Simulation summary

[r2SCAN] NdMnGeH(102) (P4/nmm, No. 129), MnH-terminated, with Ge beneath: average surface stress (f_xx + f_yy)/2 (positive in tension) = 0.4 N/m